Computed values

| Compound | Space group | Theory | Remark | Result |
|---|---|---|---|---|
| thortveitite-type Mg2O7P2 | - | r2SCAN+rVV10 | - | volume of the conventional unit cell 232.5 Å³; number of atoms in the cell 22 |
| Ga2Te2S | Cc | r2SCAN+rVV10 | - | volume of the unit cell 568.0 Å³; number of formula units Z 4; volume per atom 28.40 Å³ |
| CsTl2AgI4 | Cmcm | r2SCAN+rVV10 | - | unit cell volume 1370 Å³; number of atoms in the cell 32; volume per atom 42.81 Å³ |
| beryllium indium telluride (BeIn2Te4) | I-42m, #121 | r2SCAN+rVV10 | - | cell volume 451.5 Å³; number of atoms in the cell 14 |
| molybdenum tungsten silicide (MoWSi4) | Cmmm, #65 | rev-vdW-DF2 | - | unit-cell volume (12 atoms) 163.8 Å³ |
| lanthanum ytterbium selenide (LaYbSe3) | Cmcm, #63 | r2SCAN+rVV10 | - | unit cell volume 535.0 Å³; number of formula units Z 4; volume per atom 26.75 Å³ |
| Ca4Ir4RuAu3 intermetallic | P2/m, #10 | r²SCAN | - | volume of the unit cell (Z = 1) 226.1 Å³ |
| barium aluminum germanide (BaAl2Ge) | Pm, #6 | r²SCAN | - | unit cell volume 399.4 Å³; number of formula units Z 4; volume per atom 24.96 Å³ |
| Ge7Si | Cm, #8 | GFN1-xTB (tight binding) | - | unit-cell volume 384.7 Å³; number of formula units Z 2 |
| CoFe4MnNi2Pd2Pt2 | Pm, #6 | r²SCAN | - | unit cell volume (Z = 1) 157.6 Å³; volume per atom 13.13 Å³ |
| tungsten molybdenum selenide (WMo7Se16) | Cm, #8 | r2SCAN+rVV10 | - | unit cell volume 991.7 Å³; number of atoms in the cell 48 |
| magnesium zinc selenide (Mg5ZnSe6) | Cm, #8 | r²SCAN | - | conventional cell volume (Z = 2) 616.6 Å³ |
| scandium indium nitride (Sc5InN6) | P2/m, #10 | GGA-PBE | - | volume of the unit cell 141.5 Å³; number of atoms in the cell 12; volume per atom 11.79 Å³ |
| Bi2Sb2S3Te3 | Cm | SevenNet-0+D3(BJ) (machine-learned potential) | - | unit cell volume (20 atoms) 561.7 Å³; volume per atom 28.09 Å³ |
| lithium uranium zirconium selenide (Li2UZrSe4) | R-3m, #166 | r²SCAN | - | unit cell volume (hexagonal axes, 24 atoms) 525.8 Å³ |
| potassium lithium manganese fluoride (KLiMnF4) | P6_3, #173 | PBE+U | - | cell volume V 254.2 Å³; number of atoms in the cell 14 |
| Ti4MoGeSi2 | Imm2 | HSE06 | - | conventional cell volume 239.2 Å³; number of atoms in the cell 16 |
| lanthanum zinc silicide (LaZnSi) | P6_3/mmc, #194 | r2SCAN+rVV10 | - | unit cell volume 133.8 Å³; number of formula units Z 2 |
| cuprite (Cu2O) | - | r²SCAN | - | unit cell volume (Z = 2) 77.17 Å³; volume per atom 12.86 Å³ |
| Ga3InPSb3 | P3m1, #156 | GGA-PBEsol | - | volume of the unit cell 222.1 Å³; number of formula units Z 1 |
| GaN | P63/mmc | GGA-PBE | - | unit-cell volume (Z = 2) 39.87 Å³ |
| TiGe2O6 | P42/mnm | r²SCAN | - | volume of the conventional unit cell 174.4 Å³; number of atoms in the cell 18; volume per atom 9.690 Å³ |
| Co3LiGa2 | P4/mmm | HSE06 | doubtful | unit cell volume 77.01 Å³; number of formula units Z 1; volume per atom 12.84 Å³ |
| magnesium beryllium zinc selenide (MgBeZn3Se5) | Imm2, #44 | HSE06 | - | volume of the conventional unit cell 448.1 Å³; number of atoms in the cell 20; volume per atom 22.40 Å³ |
| KLuSe2 | Fd-3m | r²SCAN | - | volume of the unit cell (Z = 16) 1758 Å³ |
| Nb2WMo intermetallic | Fm-3m, #225 | rSCAN | - | unit-cell volume 267.0 Å³; number of atoms in the cell 16 |
| Ga2NP | P3m1, #156 | GGA-PBE | - | unit cell volume (4 atoms) 64.55 Å³ |
| Cu12S13Sb4 | I-43m, #217 | revPBE | - | unit cell volume (58 atoms) 1158 Å³; volume per atom 19.96 Å³ |
| ZrV3Ru4 intermetallic | Im-3m, #229 | SevenNet-0 (machine-learned potential) | - | conventional cell volume (16 atoms) 236.7 Å³ |
| AlGaGeO5 | P-1, #2 | r2SCAN+rVV10 | - | volume of the unit cell (Z = 4) 320.6 Å³ |
| copper palladium germanide (Cu2PdGe) | I-4m2, #119 | r²SCAN | - | unit-cell volume 105.5 Å³; number of formula units Z 2 |
| cesium tungsten oxide (Cs2WO4) | Pnma, #62 | r2SCAN+rVV10 | - | cell volume (28 atoms) 631.7 Å³; volume per atom 22.56 Å³ |